Q: What does MACE-MPA-0 (machine-learned potential) give for Sc4Sb2GeP (P-3m1)?
A: The volume of the unit cell (8 atoms) is 179.5 Å³.

Task: estimate the MACE-MPA-0 (machine-learned potential) result for tetragonal O6 Pb1 Si2 Sr1 (P4/mmm).
Answer: volume of the unit cell (10 atoms) 103.5 Å³